Ba1 S4 Y2 in Cmcm (absolute temperature 600 K) was studied in r²SCAN+rVV10, where its median free path (heat carriers) equals 16 nm, its median speed (heat carriers) equals 2.5 km/s and its median lifetime (heat carriers) equals 5.6 ps.
Al1 Cs3 Ge2 O7 in C2/c (absolute temperature 300 K) was studied in r2SCAN meta-GGA, where its median free path (heat carriers) equals 13 nm, its median speed (heat carriers) equals 1.7 km/s and its median lifetime (heat carriers) equals 7.2 ps.
Within r2SCAN meta-GGA, Cr2 S4 V1 in C2/m (absolute temperature 300 K) is found to have a median free path (heat carriers) of 66 nm, a median speed (heat carriers) of 3.5 km/s and a median lifetime (heat carriers) of 18 ps.
Dy1 P5 in P2<sub>1</sub>/m (absolute temperature 600 K) was studied in r2SCAN meta-GGA, where its median free path (heat carriers) equals 37 nm, its median speed (heat carriers) equals 2.9 km/s and its median lifetime (heat carriers) equals 11 ps.
Within r²SCAN+rVV10, defect chalcopyrite HgGa<sub>2</sub>Se<sub>4</sub> (absolute temperature 600 K) is found to have a median free path (heat carriers) of 35 nm, a median speed (heat carriers) of 1.8 km/s and a median lifetime (heat carriers) of 18 ps.
hexagonal Sb2Te in P-3m1 (at 300 K) was studied in r²SCAN+rVV10, where its median free path (heat carriers) equals 11 nm, its median speed (heat carriers) equals 1.3 km/s and its median lifetime (heat carriers) equals 9.1 ps.
Within r²SCAN+rVV10, Ba3 Mg2 Sb4 in C2/m (absolute temperature 600 K) is found to have a median free path (heat carriers) of 9.3 nm, a median speed (heat carriers) of 1.7 km/s and a median lifetime (heat carriers) of 5.7 ps.
Mg3 S1 Se2 in Cc (absolute temperature 300 K) was studied in r²SCAN+rVV10, where its median free path (heat carriers) equals 130 nm, its median speed (heat carriers) equals 2.7 km/s and its median lifetime (heat carriers) equals 45 ps.
Within r2SCAN meta-GGA, CaMgIn4S8 in R3m (at 300 K) is found to have a median free path (heat carriers) of 43 nm, a median speed (heat carriers) of 2.4 km/s and a median lifetime (heat carriers) of 18 ps.
Within r²SCAN+rVV10, Ba2 Bi2 Sr1 in Cmc2<sub>1</sub> (absolute temperature 300 K) is found to have a median free path (heat carriers) of 18 nm, a median speed (heat carriers) of 1.3 km/s and a median lifetime (heat carriers) of 11 ps.
Ge1 Hf3 in P4<sub>2</sub>/n (absolute temperature 600 K) was studied in r2SCAN meta-GGA, where its median free path (heat carriers) equals 15 nm, its median speed (heat carriers) equals 2.1 km/s and its median lifetime (heat carriers) equals 7.5 ps.
Ge1 Se3 Te1 Zr1 in Cmc2<sub>1</sub> (absolute temperature 300 K) was studied in r²SCAN+rVV10, where its median free path (heat carriers) equals 49 nm, its median speed (heat carriers) equals 1.8 km/s and its median lifetime (heat carriers) equals 24 ps.
Within r2SCAN meta-GGA, Ga1 Lu1 O3 in P6<sub>3</sub>cm (absolute temperature 300 K) is found to have a median free path (heat carriers) of 140 nm, a median speed (heat carriers) of 3.1 km/s and a median lifetime (heat carriers) of 36 ps.
Within r2SCAN meta-GGA, Gd2 Mo1 O12 Se3 in P-1 (absolute temperature 300 K) is found to have a median free path (heat carriers) of 42 nm, a median speed (heat carriers) of 2.6 km/s and a median lifetime (heat carriers) of 16 ps.
Within r2SCAN meta-GGA, As2 O7 Zr1 in C2/c (absolute temperature 600 K) is found to have a median free path (heat carriers) of 14 nm, a median speed (heat carriers) of 2.7 km/s and a median lifetime (heat carriers) of 4.6 ps.
Within r2SCAN meta-GGA, SrAl2Si2O8 in C2/c (at 600 K) is found to have a median free path (heat carriers) of 0.68 nm, a median speed (heat carriers) of 1.9 km/s and a median lifetime (heat carriers) of 0.40 ps.
Within r2SCAN meta-GGA, Ag1 F6 K1 Rb1 in Cm (absolute temperature 300 K) is found to have a median free path (heat carriers) of 6.2 nm, a median speed (heat carriers) of 1.8 km/s and a median lifetime (heat carriers) of 3.4 ps.
Ba1 O3 Pd2 in I4<sub>1</sub>/amd (absolute temperature 300 K) was studied in r2SCAN meta-GGA, where its median free path (heat carriers) equals 9.1 nm, its median speed (heat carriers) equals 2.0 km/s and its median lifetime (heat carriers) equals 3.7 ps.
Al2 N4 Sr3 in Pnna (absolute temperature 300 K) was studied in r2SCAN meta-GGA, where its median free path (heat carriers) equals 9.9 nm, its median speed (heat carriers) equals 3.0 km/s and its median lifetime (heat carriers) equals 4.7 ps.
Within r²SCAN+rVV10, Lu1 Se2 Tl1 in R-3m (absolute temperature 300 K) is found to have a median free path (heat carriers) of 9.8 nm, a median speed (heat carriers) of 1.5 km/s and a median lifetime (heat carriers) of 7.3 ps.
Be3Al2Si6O18 in P6/mcc (at 300 K) was studied in r2SCAN meta-GGA, where its median free path (heat carriers) equals 140 nm, its median speed (heat carriers) equals 5.0 km/s and its median lifetime (heat carriers) equals 22 ps.
F6 Ga1 V1 in R-3 (absolute temperature 600 K) was studied in r²SCAN+U, where its median free path (heat carriers) equals 8.7 nm, its median speed (heat carriers) equals 3.4 km/s and its median lifetime (heat carriers) equals 2.6 ps.
Within r²SCAN+rVV10, Ga2 Mg2 S4 Se1 in P-3m1 (absolute temperature 300 K) is found to have a median free path (heat carriers) of 44 nm, a median speed (heat carriers) of 2.6 km/s and a median lifetime (heat carriers) of 16 ps.
Within r2SCAN meta-GGA, B1 Cu1 S2 in I-42d (absolute temperature 300 K) is found to have a median free path (heat carriers) of 220 nm, a median speed (heat carriers) of 3.8 km/s and a median lifetime (heat carriers) of 47 ps.